Simulation summary

r²SCAN gives Y3Co7Si2 (space group R-3m) a Fermi-level density of states of 0.61 per eV per atom.
r²SCAN predicts that Cs2PdI2Cl4 (space group I4/mmm) has a thermal expansion contribution to the band gap temperature coefficient at 300 K of 0.33 meV/K, a lattice expansion contribution to the zero-point renormalization of the band gap of 18 meV and a thermal expansion contribution to the band gap renormalization at 300 K (including zero-point expansion) of 112 meV.
r²SCAN gives SrHf3N4(0001) (space group R-3m) a surface energy γ of 1.10 J m⁻².
HSE06 gives CrW2CN2 (space group I4/mmm) a ΔEf of 0.24 eV atom⁻¹.
r²SCAN gives Li3Ga(BO3)2 (space group P-1) a Pugh ratio (K/G) of 1.80, a longitudinal sound velocity vL of 6.54 km s⁻¹, a transverse speed of sound of 3.69 km s⁻¹, a Debye-averaged speed of sound of 4.11 km s⁻¹, a Debye temperature θD of 574 K and a κ_min of 1.7 W/mK.
r²SCAN+rVV10 predicts that Mn2Pd5Au5 (space group C2/m) has a K0 of 170 GPa.
r²SCAN gives La2CuAu3Al4 (space group P-4m2) (remark: metallic, and in good metals electrons carry most of the heat) a Pugh ratio (K/G) of 2.67, a longitudinal sound velocity vL of 4.22 km s⁻¹, a transverse speed of sound of 2.11 km s⁻¹, a Debye-averaged speed of sound of 2.37 km s⁻¹, a Debye temperature θD of 258 K and a κ_min of 0.63 W/mK.
HSE06 gives ordered Hf0.5Ti1.5N2Se (space group Cm) (remark: doubtful: it includes the strain energy of another functional's geometry) an energy of mixing ΔE_mix (reference states: Ti2N2Se and Hf2N2Se, both in space group P-3m1) of 19.37 meV per atom.
HSE06+SOC gives ordered AgIn0.5Al0.5Se2 (space group I-4) a Seebeck coefficient S (undoped, DOS scattering, 900 K) of -858 μV K⁻¹.
r²SCAN+rVV10 gives Ru(0001) on TaB(111) an ideal work of separation of 5.37 J m⁻², a work of adhesion Wad (at most 2γ_metal) of 5.37 J m⁻², a contact angle θ of 49 degrees and an interfacial spacing d of 1.79 angstrom.
r²SCAN+U+rVV10 gives Cs2Ag2MnBr6 (space group R-3m) a magnetic moment of 0.00 μB/atom.
HSE06+SOC predicts that electrons in the conduction band of BaSr2As4 (space group Fdd2) has a (S²σ/τ)_max at T = 300 K of 6.5 ×10¹⁰ W/(m K² s), a (S²σ/τ)_max at T = 600 K of 19 ×10¹⁰ W/(m K² s) and a (S²σ/τ)_max at T = 900 K of 31 ×10¹⁰ W/(m K² s).
r²SCAN predicts that ordered Cs2Mg0.5Zn2.5Te4 (space group C2) has a magnetic moment of 0.00 μB/atom.
r²SCAN+D3(BJ) predicts that LaH2I (space group R-3m) has a G_VRH of 20.12 GPa, a Hill-averaged Young's modulus of 49.87 GPa, a stiffness matrix element C11 of 101.4 GPa, a stiffness matrix element C12 of 26.03 GPa and a stiffness matrix element C13 of 7.54 GPa.
r²SCAN+SOC gives Na2Ca3Br6Cl2 (space group R-3m) a r2SCAN band gap with spin-orbit coupling of 5.31 eV.
r²SCAN+rVV10 predicts that Rb2O(111) [Fm-3m] covered by Au(110) [Fm-3m] (remark: this method failed a lab check: work of separation) has an ideal work of separation of 0.753 J m⁻².
r²SCAN predicts that ordered Mg0.5Zn0.5Ag (space group Fm-3m) has a plasma frequency of 8.9 eV, a vF,rms of 1.42 ×10⁶ m/s, a logarithmic average phonon frequency ω_log of 11 meV, a root-mean-square phonon energy ħω_2 weighted by electron–phonon coupling of 15 meV, a product λ⟨ω²⟩ of electron-phonon coupling strength and mean-square phonon energy of 69 meV² and an energy below which phonons contribute 50% of the EPC constant λ of 10 meV.
r²SCAN predicts that Ag3TiF9 (space group Cc) has a distance to the convex hull of 33 meV per atom, a cohesive energy of the solid of 3.81 eV atom⁻¹ and a ρ_calc of 4.52 g/cm³.
PBEsol predicts that ordered MgTe0.25S0.5Se0.25 (space group Pmm2) has an average high-frequency dielectric constant of 4.758 and a static refractive index n(0) averaged over directions of 2.181.
r²SCAN with HSE06 band edges gives antisite Sb on the Ag sublattice in K2AgSb3O9 (space group Pn-3) (remark: further charges may be stable) a zero-phonon line (ZPL) for hole capture at q = +1 of 1.47 eV, a lattice relaxation energy for hole capture by the +1 charge state of 0.86 eV, a mean energy of the phonons coupled to hole capture by a centre of charge +1 of 49 meV, a lower limit of the Huang-Rhys parameter for hole capture at q = +1 of 17.5, a classical activation energy for non-radiative capture of a hole by the defect with charge +1 of 0.11 eV and an Eem (radiative h⁺ capture, initial charge +1) of 0.61 eV.
r²SCAN predicts that YMg2Ni (space group Cmcm) has a colour parameter L* of 84, a CIELAB red-green coordinate a* of -1, a b* coordinate in CIELAB colour space of -3 and a C*ab of 4.
r²SCAN predicts that PdRhO2 delafossite has a plasma frequency along the a axis of 4.1 eV and a plasma energy along the c axis of 0.25 eV.
r²SCAN gives MgP8N14 (space group Cmcm) a distance to the convex hull of 0.0 meV per atom, a cohesive energy of the solid of 4.76 eV atom⁻¹ and a ρ_calc of 3.16 g/cm³.
r²SCAN predicts that Hf3Cu2Au (space group P4mm) has a number of electrons per f.u. not assigned to any atom of 0.27.
HSE06 predicts that SrCaMg4BiSb3 (space group P3m1) has a calculated minimum direct energy gap of 1.85 eV.
PBEsol predicts that TiMnAl2 (space group P4/mmm) has an electron-phonon coupling strength in the minority spin channel of 0.35 and a λtr (minority spin) of 0.37.
HSE06 gives FeIrRhGe (space group F-43m) (remark: doubtful: the cells may be in different spin or electronic states, so their differences needn't come from the stated change) a magnetic moment of 0.91 μB/atom.
vdW-DF2 predicts that Ag8Pb (space group I4/mmm) has a ΔEf of 0.04 eV atom⁻¹.
r²SCAN with HSE06 band edges predicts that Li replacing Cd in ordered Cd0.2Zn0.8Se (space group I-4m2) (remark: further charges may be stable) has a (-1/0) defect level above the top of the valence band of 0.16 eV and a (-1/0) defect level below the bottom of the conduction band of 1.95 eV.
r²SCAN predicts that HfVMn4 (space group R3m) has an absolute value of eQV_zz/h at the vanadium nucleus of 0.435 MHz and a highest V NQR frequency of 0.093 MHz.
r²SCAN gives potassium strontium carbonate fluoride (space group P-6m2) a maximum Pockels coefficient r_max of 4.89 pm/V, a maximum electro-optic figure of merit n³r of 17.7 pm/V and a maximum electro-optic figure of merit n³r/ε (ε along the field) of 1.33 pm/V.
r²SCAN+rVV10 gives Ga5AlP6 (space group P3m1) an average volume per atom of 20.1 Å^3/atom.